KIn2I3 in I4/mmm
functional: r²SCAN+rVV10
volume: 41.5 Å³/atom